Simulation summary

HSE06 run on Sr3W2O9 (strontium tungsten oxide) (R-3c) finished: computed lowest direct bandgap = 5.02 eV, computed band-gap energy (incl. SOC) = 4.90 eV, computed spin-orbit-corrected direct band-gap energy = 4.97 eV
r2SCAN run on Ca3CuAg (P21/m) (remark: metallic, and in good metals electrons carry most of the heat) finished: electronic thermal conductivity κe at room temperature estimated using the Wiedemann-Franz law = 34 W/m·K, Pugh ratio (K/G) = 2.43, speed of longitudinal sound waves = 3.77 km s⁻¹, shear wave velocity = 1.94 km s⁻¹, mean sound velocity vm = 2.18 km s⁻¹, characteristic Debye temperature Θ = 214 K, minimum lattice thermal conductivity κ_min = 0.46 W/m·K
r2SCAN+rVV10 run on SiHTe (C2/m) finished: average electron effective mass = 0.48 m_e
PBEsol run on Ga2SiS (I-42d), +2% uniaxial strain along [100] (remark: without LO-TO splitting) finished: highest-frequency Γ mode without LO–TO splitting = 398 cm⁻¹
r2SCAN+rVV10 with HSE06 band edges run on BaGeSiS4 (P2_1/m), As on the Ge site (As_Ge), in the growth that favours it most (remark: further charges may be stable) finished: energy of defect formation with the Fermi level at the gap centre = 1.34 eV
r2SCAN+rVV10 with HSE06 band edges run on P4/nmm NdOBr(001) on I4/mmm Ba2ZrS4(001) (remark: 4f levels left out) finished: hole barrier from NdOBr into Ba2ZrS4 = -2.59 eV, electron barrier from Ba2ZrS4 into NdOBr = 1.54 eV
r2SCAN+U run on Fe3ZnCa4Si8O24 (P2) finished: ρ = 3.69 g cm⁻³
r2SCAN run on Mg-Ni-Ir compound MgNiIr2 (C2/m) finished: width of the hyperbolic frequency range = 0.00 eV, mean imaginary part of the interband dielectric function from 800 to 2500 nm = 51
r2SCAN run on CeAgO5As (C2/c) finished: computed VBM–CBM gap = 1.64 eV
r2SCAN run on TaMo2S6 (P63/mcm) finished: volume per atom = 19.2 A^3/atom
r2SCAN with HSE06 band edges run on Ba3HfF10 (barium hafnium fluoride) (Cmcm), Sm on the Ba site (Sm_Ba), site 4c at 0 0.11 0.25 (remark: further charges may be stable; 4f levels left out) finished: ε(0/+) − Ev = 7.93 eV, Ec − ε(0/+) = 1.03 eV, ε(2-/0) − Ev = 8.26 eV, Ec − ε(2-/0) = 0.70 eV, ε(3-/2-) − Ev = 8.93 eV, Ec − ε(3-/2-) = 0.03 eV
optB88-vdW run on Zr-Sn compound Zr3Sn (P6_3/mmc) finished: computed VBM–CBM gap = 0.00 eV [experiment: Zr3Sn (A15, Pm-3n): band gap 0 eV (a metal, no gap)]